Calculated properties

formula	symmetry	theory	result
magnesium nickel oxide MgNi4O8	R-3m, No. 166	r2SCAN+U	shortest Ni–O bond length 1.87 Å; shortest Mg–O bond length 2.08 Å
RhPd12Au3	P4/mmm	r2SCAN meta-GGA	distance between nearest palladium atoms 2.74 Å; shortest Rh–Pd bond length 2.74 Å; shortest Pd–Au bond length 2.79 Å
francium platinum antimonide FrPtSb	P2_1/c, No. 14	r2SCAN+rVV10	shortest Pt–Sb bond length 2.57 Å; shortest Fr–Pt bond length 3.37 Å
intermetallic ScHf3Pt2	Pmc2_1, No. 26	r2SCAN meta-GGA	shortest Hf–Pt bond length 2.66 Å; shortest Sc–Pt bond length 2.72 Å
AgGaCr4Se8	F-43m	r2SCAN meta-GGA	shortest Ga–Se bond length 2.47 Å; shortest Cr–Se bond length 2.48 Å; shortest Ag–Se bond length 2.55 Å
niobium palladium arsenide Nb2Pd8As	Immm, No. 71	r2SCAN meta-GGA	shortest Pd–As bond length 2.36 Å; distance between nearest palladium atoms 2.68 Å; shortest Nb–Pd bond length 2.75 Å
lanthanum silicide La3Si4	Immm, No. 71	r2SCAN meta-GGA	distance between nearest silicon atoms 2.37 Å; shortest La–Si bond length 3.14 Å
Cu2UO2(AsO4)2	C2/m, No. 12	r2SCAN meta-GGA	shortest As–O bond length 1.66 Å; shortest U–O bond length 1.81 Å; shortest Cu–O bond length 1.96 Å
Sb2Si3O9	P6_3/m, No. 176	r2SCAN+rVV10	shortest Si–O bond length 1.61 Å; shortest Sb–O bond length 1.99 Å
MgAu4Zn2Ga	R-3m	r2SCAN meta-GGA	shortest Au–Ga bond length 2.70 Å; shortest Au–Zn bond length 2.71 Å; shortest Mg–Au bond length 2.79 Å
BaMgZn2Al	I-4m2	r2SCAN meta-GGA	distance between nearest zinc atoms 2.69 Å; shortest Mg–Zn bond length 2.74 Å; shortest Zn–Al bond length 2.74 Å; shortest Ba–Zn bond length 3.50 Å
rubidium scandium titanium telluride Rb3Sc2TiTe6	C2/m, No. 12	r2SCAN+rVV10	shortest Ti–Te bond length 2.89 Å; shortest Sc–Te bond length 2.95 Å; shortest Rb–Te bond length 3.57 Å
Hg4NiF10	C2/m	r2SCAN+U	shortest Ni–F bond length 1.98 Å; shortest Hg–F bond length 2.28 Å
intermetallic PdPt2Ag4	R-3m, No. 166	r2SCAN meta-GGA	shortest Pt–Ag bond length 2.72 Å; distance between nearest silver atoms 2.78 Å; distance between nearest palladium atoms 2.78 Å
intermetallic Sr4Ag3Al	Pmm2, No. 25	r2SCAN meta-GGA	shortest Ag–Al bond length 2.74 Å; distance between nearest silver atoms 2.86 Å; shortest Sr–Ag bond length 3.27 Å; shortest Sr–Al bond length 3.34 Å
CrCoAlB2	Amm2	r2SCAN meta-GGA	distance between nearest boron atoms 1.74 Å; shortest Co–B bond length 2.14 Å; shortest Cr–B bond length 2.15 Å; shortest Al–B bond length 2.23 Å
CaLaInAl	F-43m	r2SCAN meta-GGA	shortest Ca–Al bond length 3.33 Å; shortest Ca–In bond length 3.33 Å; shortest La–In bond length 3.33 Å
intermetallic PtCu2	I4_1/amd, No. 141	r2SCAN meta-GGA	shortest Pt–Cu bond length 2.58 Å; distance between nearest copper atoms 2.61 Å
scandium telluride Sc3Te	P4/mmm, No. 123	r2SCAN meta-GGA	shortest Sc–Te bond length 3.12 Å; distance between nearest scandium atoms 3.16 Å
nickel chromium telluride NiCr2Te2	Ibam, No. 72	r2SCAN+rVV10	distance between nearest nickel atoms 2.46 Å; distance between nearest chromium atoms 2.55 Å; shortest Ni–Te bond length 2.61 Å
lanthanum gold gallium germanide La2Au4GaGe3	P-4m2, No. 115	r2SCAN meta-GGA	shortest Au–Ge bond length 2.51 Å; shortest Au–Ga bond length 2.61 Å; shortest La–Ge bond length 3.36 Å
Ca2Ir2In	C2/c	r2SCAN meta-GGA	distance between nearest iridium atoms 2.46 Å; shortest Ir–In bond length 2.69 Å; shortest Ca–Ir bond length 2.98 Å
Sr2GeSb2	P2_1/c, No. 14	r2SCAN+rVV10	distance between nearest germanium atoms 2.45 Å; shortest Ge–Sb bond length 2.60 Å; shortest Sr–Ge bond length 3.30 Å; shortest Sr–Sb bond length 3.31 Å
potassium scandium uranium oxide K2ScU3O11	C2/c, No. 15	r2SCAN+U	shortest U–O bond length 1.95 Å; shortest Sc–O bond length 2.09 Å; shortest K–O bond length 2.78 Å
parkerite-type Ni3Bi2S2	-	r2SCAN meta-GGA	shortest Ni–S bond length 2.17 Å; shortest Ni–Bi bond length 2.69 Å
strontium zinc indium germanide Sr2Zn3InGe4	P-4m2, No. 115	r2SCAN meta-GGA	shortest Zn–Ge bond length 2.49 Å; shortest In–Ge bond length 2.73 Å; shortest Sr–Ge bond length 3.37 Å
strontium copper selenide SrCu2Se2	Fddd, No. 70	r2SCAN meta-GGA	shortest Cu–Se bond length 2.44 Å; shortest Sr–Se bond length 3.06 Å
C16H24CoN2O14S2	P-1, No. 2	r2SCAN+rVV10	shortest H–O bond length 0.98 Å; shortest H–C bond length 1.08 Å; shortest N–O bond length 1.23 Å; shortest C–O bond length 1.25 Å; distance between nearest carbon atoms 1.38 Å; shortest C–S bond length 1.74 Å
SrGaAsO	P6_3mc, No. 186	r2SCAN meta-GGA	shortest Ga–O bond length 1.86 Å; shortest Sr–O bond length 2.44 Å; shortest Ga–As bond length 2.48 Å
zinc vanadium oxide ZnV3O8	P1, No. 1	r2SCAN meta-GGA	shortest V–O bond length 1.62 Å; shortest Zn–O bond length 1.95 Å
cesium lithium niobium selenide Cs2LiNbSe4	Fddd, No. 70	r2SCAN+rVV10	shortest Nb–Se bond length 2.40 Å; shortest Li–Se bond length 2.56 Å; shortest Cs–Se bond length 3.70 Å
PbBAsO5	P3_1, No. 144	r2SCAN meta-GGA	shortest B–O bond length 1.44 Å; shortest As–O bond length 1.65 Å; shortest Pb–O bond length 2.51 Å